Computed values

Compound, Symmetry, Theory, Shortest Te–neighbor distance in the first coordination shell [Å], Longest center-to-vertex distance in the Te coordination polyhedron [Å]
HfTeSe, #12, r2SCAN+D3(BJ), 2.888, 2.890